Calculated properties

According to r2SCAN + spin-orbit coupling, hexagonal ScCo3Ru3P4 (space group P-6m2) has an orbital magnetic moment of ruthenium with spins along the a axis of -0.005 Bohr magnetons.
According to DFT (PBEsol), tetragonal Ba4AgZn (space group P4/mmm) has an elastic tensor component C33 of 24.73 GPa, an elastic tensor component C44 of 9.17 GPa, an isotropically averaged Drude plasma energy of 3.155 eV, a Drude ħω_p (ab-plane component) of 3.401 eV, an intraband plasma frequency ωp (E ∥ c) of 2.596 eV and a directionally averaged resistivity–mean free path product of 18.88 10⁻¹⁶ Ω m².
According to DFT (r2SCAN), Ti8In4BN3 (space group P-3m1) has a C11 of 249 GPa, a C12 of 81.7 GPa, a C13 of 76.2 GPa, a C33 of 263 GPa, a C44 of 94.1 GPa and a C14 of -0.7 GPa.
According to DFT (r2SCAN), Sr4AlTaO8 (space group Cmmm) (at 300 K) has a phonon frequency below which 50% of the heat is carried for a grain size of 100 nm of 90 cm-1 and a phonon frequency below which 90% of the heat is carried for a grain size of 100 nm of 377 cm-1.
At the hybrid DFT (HSE06) level, tetragonal AgPN2 (space group I-42d) shows a net magnetic moment μ of 0.0 μB per atom.
According to r2SCAN+rVV10, the CoAl(110)–Mo2C(111) interface has a work of separation (WoS) of 3.30 J m-2, an adhesion energy Wad (capped at twice the metal's surface energy) of 3.30 J m-2, a wetting angle θ of 77 ° and an interface distance d_int of 1.70 angstrom.
At the DFT (PBEsol) level, hexagonal Zr4AsO2S (space group P-6m2) shows a formation energy per atom of -1.9 eV/atom.
According to hybrid DFT (HSE06), Be_Al in berlinite (aluminum orthophosphate) (space group P3_121) (remark: further charges may be stable) has a (-1/0) thermodynamic transition level above the valence band edge of 1.36 eV and a (-1/0) thermodynamic transition level below the conduction band edge of 6.35 eV.
According to hybrid DFT (HSE06), Ca2ZnAsN (space group Fmmm) (temperature: 300, grain: 50) (remark: without scattering by electrons, k-mesh untested; metallic, and in good metals electrons carry most of the heat; the lattice part leaves out scattering by electrons, so may be too high) has a κph at 300 K along the most thermally conductive direction, from the BTE at the HSE06 level of 2.57 W m-1 K-1, a mean lattice contribution to the thermal conductivity at 300 K with all elements monoisotopic (Boltzmann equation, HSE06) of 2.48 W m-1 K-1, a κ_lat (a axis, 300 K, HSE06 BTE) of 2.44 W m-1 K-1, a lattice thermal conductivity along the b axis at 300 K from the Boltzmann transport equation with HSE06 of 2.34 W m-1 K-1 and a c-axis κl at T = 300 K obtained by solving the BTE at the HSE06 level of 2.57 W m-1 K-1.
According to DFT (r2SCAN), trigonal GdMgCuAs2 (space group P3m1) has a mean energy of the filled arsenic 4s states measured from the valence band edge of -11.18 eV, an electron occupation of the 4p subshell per arsenic atom of 4.4 and a mean energy of the filled arsenic 4p states measured from the valence band edge of -3.07 eV.
According to r2SCAN+U shifted to the HSE06 gap, monoclinic CrNb2O6 (space group C2/m) has a theoretical onset–gap separation (E_onset − E_gap) of 0.00 eV, a direct absorption onset at α = 10 μm⁻¹ of 2.45 eV, an α_dir(589 nm) of 0.00 per μm and an ideal solar cell efficiency for a 0.5 μm thick absorber with direct absorption only of 14.5 %.
According to DFT (r2SCAN), η-carbide-type Ti4Cu2O (ISPIN = 1) has a formation energy per atom of -1.0 eV/atom.
According to r2SCAN+rVV10 and r2SCAN, tetragonal niobium oxide tribromide (space group P-42_1m) has a C11 of 20.4 GPa, a C12 of 13.1 GPa, a C13 of 7.4 GPa, a C33 of 83.7 GPa, a C44 of 11.0 GPa and a C66 of 12.2 GPa.
At the DFT (r2SCAN) level, monoclinic KAcCu2H6 (space group C2/c) shows a conduction-band effective mass at 8° from the c axis of 0.46 mₑ, an electron mass in a direction 8° away from the perpendicular to the b–c plane of 0.59 mₑ and a me*[010] of 0.94 mₑ.
At the r2SCAN+rVV10 level, Mg4MnTe5 (space group I-4) shows a constant-volume specific heat capacity at 298 K of 0.298 J g⁻¹ K⁻¹.
According to DFT (r2SCAN), Lu2(SO4)3 (space group R-3c) has an ω_max of 1279 cm-1, a highest LO phonon frequency at Γ of 1279 cm-1, a ⟨ωph⟩ of 495 cm-1, an equivalent Debye temperature for the first phonon frequency moment of 950 K, a largest frequency gap in the phonon band structure of 417 cm-1 and a zero-point energy (ZPE) of 92.1 meV per atom.